Computed values

At the DFT (r2SCAN) level, Li2HfN2 in #134 shows a net moment of 0.00 μB per atom.
According to DFT (PBE), Li2BaPd in P4/nmm has a net moment of 0.00 μB per atom.
At the DFT (r2SCAN) level, wurtzite-derived zinc titanium nitride shows a net moment of 0.00 μB per atom.
According to DFT (r2SCAN), YbCuGe in #194 has a net moment of 0.00 μB per atom.
According to DFT (PBE), VZn3 in #221 has a net moment of 0.00 μB per atom.
At the DFT (r2SCAN) level, FeIrP in Pnma shows a net moment of 0.77 μB per atom.
According to DFT (r2SCAN), LaRu2Ge2 in #139 has a net moment of 0.00 μB per atom.
According to DFT (r2SCAN), Sr3LaSb3 in #161 has a net moment of 0.00 μB per atom.
According to DFT (r2SCAN), Nd2O3 in P4/mbm (remark: 4f moments left out) has a net moment of 0.00 μB per atom.
At the DFT (r2SCAN) level, Rb2PbF6 in P-3m1 shows a net moment of 0.00 μB per atom.
At the DFT (PBE) level, CsSmCdTe3 in #63 (remark: 4f moments left out) shows a net moment of 0.00 μB per atom.
According to r2SCAN+rVV10, InI2Cl in Cmcm has a net moment of 0.00 μB per atom.